Calculated properties

Crystal; Symmetry; Theory; Result; measured
Ca2CoSi2; C2/m, No. 12; r2SCAN; largest spin moment within a sphere 0.92 μB; -
CePt4P2; Pnma, No. 62; r2SCAN; "largest spin moment within a sphere 0.87 μB; best other order less best altermagnet -0.3 meV per magnetic atom"; -
Cs6Fe2O5; Cm; r2SCAN+U+rVV10; largest spin moment within a sphere 3.21 μB; -
CrV2S6; P2/c; r2SCAN+rVV10; largest spin moment within a sphere 2.39 μB; -
Mg2MnPt3; Cmmm, No. 65; r2SCAN; largest spin moment within a sphere 4.07 μB; -
RbPuVCl6; P-31c, No. 163; r2SCAN+U; largest spin moment within a sphere 4.72 μB; -
YFeBN; P4/nmm, No. 129; r2SCAN; largest spin moment within a sphere 1.94 μB; -
Mo3MnB4; Pm, No. 6; r2SCAN; largest spin moment within a sphere 2.91 μB; -
Ba2LaIrO6; P42/m; r2SCAN; "largest spin moment within a sphere 0.85 μB; best other order less best altermagnet -45 meV per magnetic atom"; -
AgPdTi2F11; C2/m; r2SCAN; largest spin moment within a sphere 1.45 μB; -
MgTcF6; P-31c; r2SCAN; "largest spin moment within a sphere 1.74 μB; mean spin splitting in the top 1 eV of filled states 0.006 eV; mean spin splitting in the bottom 1 eV of empty states 0.00 eV; best other order less best altermagnet 0.1 meV per magnetic atom"; -
RbCuPaSe3; Cmcm, No. 63; r2SCAN+rVV10; largest spin moment within a sphere 0.98 μB; -
K3Tl3AgBr8; C2/m, No. 12; r2SCAN+rVV10; largest spin moment within a sphere 0.32 μB; -
K2Ru3O8; C2/m; r2SCAN; largest spin moment within a sphere 1.35 μB; -
TlPt(SO4)2; C2/m, No. 12; r2SCAN; largest spin moment within a sphere 0.54 μB; -
Ca3CoRhO6; C2/c; r2SCAN+U; "largest spin moment within a sphere 2.66 μB; best other order less best altermagnet -43 meV per magnetic atom"; Ca3CoRhO6 (R-3c): ordered moment 3.7 μB (for Co, along c, ordered trigonal prismatic Co site, neutron diffraction)
La3Sc2Mg3; Immm; r2SCAN; largest spin moment within a sphere 0.30 μB; -
CaY3Mn4Si4; P4mm, No. 99; r2SCAN; "largest spin moment within a sphere 3.62 μB; mean spin splitting in the top 1 eV of filled states 0.054 eV; mean spin splitting in the bottom 1 eV of empty states 0.094 eV; largest spin polarisation of a current 27 %; best other order less best altermagnet 11 meV per magnetic atom"; -
K3Co2Br8; R-3m, No. 166; r2SCAN+U+rVV10; largest spin moment within a sphere 2.49 μB; -
inverse spinel CuGa2O4; Imma; r2SCAN; "largest spin moment within a sphere 0.68 μB; best other order less best altermagnet -12 meV per magnetic atom"; -
CuMgSi2O6; C2/c, No. 15; r2SCAN+U; largest spin moment within a sphere 0.76 μB; -
Cs3RbCo2Cl8; P-3m1; r2SCAN+U+rVV10; largest spin moment within a sphere 2.57 μB; -
Zr2Cr4Si5; Ibam, No. 72; r2SCAN; "largest spin moment within a sphere 1.86 μB; best other order less best altermagnet -31 meV per magnetic atom"; -
Cs2MnSnS4; Fddd, No. 70; r2SCAN+rVV10; largest spin moment within a sphere 4.19 μB; -